Calculated properties

Calculations on Pbam Y4C5(010) on P-4m2 InGaSb2(100) [zincblende (110)] with r2SCAN+rVV10 with HSE06 band edges (remark: this method failed a lab check: a barrier's change between two metals on one substrate) yield an E_c − E_F at the interface of -0.28 eV and an E_F − E_v at the interface of 0.39 eV.

With DFT-r2SCAN, we obtain for InGa2AlO6 (space group C2/c) an electronic dielectric constant of 3.65, an ionic permittivity of 6.69, an index of refraction of 1.91, a birefringence δ of 0.046, a below-gap reflectance of 0.098 and an electronic polarizability volume of 12.3 Å³ per formula unit.